First-principles data

crystal & space group & functional & remark & net moment per formula unit [μB] \\
\hline
CsMo2FeAs3 & P21/m & r2SCAN+rVV10 & the magnetic order is undecided & 0.00 \\
As$_{2}$CuK$_{5}$ & #194 & r2SCAN+rVV10 & - & 0.00 \\
Li$_{4}$SnTe$_{4}$ & #41 & hybrid DFT (HSE06) & - & 0.00 \\
IrO$_{24}$Ti$_{11}$ & #47 & r2SCAN+U & - & 0.00 \\
Cl$_{3}$GeTl & #11 & r2SCAN+rVV10 & - & 0.00 \\
S$_{24}$SiZn$_{23}$ & #8 & DFT (r2SCAN) & - & 0.00 \\
Bi$_{2}$Na$_{7}$Nb$_{5}$O$_{21}$ & #146 & DFT (r2SCAN) & - & 0.00 \\
CoRu$_{3}$V$_{4}$ & #123 & AM05 & another spin order may be lower & 1.36 \\
C$_{2}$CrLa & #38 & PBEsol+SOC & other calculations of this phase find no net moment & 1.25 \\
BePd$_{39}$Sc$_{7}$SiSn$_{8}$ & #44 & DFT (r2SCAN) & - & 0.00 \\
K2Mg4TiF14 & C2/m & DFT (r2SCAN) & - & 0.00 \\
TlSc2AsS2 & P-3m1 & DFT (r2SCAN) & - & 0.00 \\